First-principles data

YHfNO2 in I212121 by HSE06 hybrid DFT → m_e* 0.54 m_e